Calculated properties

Task: estimate the DFT (r2SCAN) result for delafossite RhCuO2 [R-3m, rhombohedral].
Answer: unit cell volume (hexagonal axes) 141.1 Å³ and number of atoms in the cell 12

Q: What does r2SCAN+D3(BJ) give for InCl3 [C2/m]?
A: The unit cell volume is 422.4 Å³ and the number of formula units Z is 4.